First-principles data

BaTe2O6 in Cmcm
functional: DFT-r2SCAN
mean linear CTE at 300 K: 13.5 ppm/K
fully quasi-harmonic thermal expansion coefficient at 300 K: 15.0 ppm/K
mode-averaged Grüneisen parameter ⟨γ⟩ at T = 300 K: 1.40
(∂P/∂T)_V at 300 K: 3.0 MPa/K
zero-point volume expansion: 0.72 % of volume
300 K volume: 14.97 A^3/atom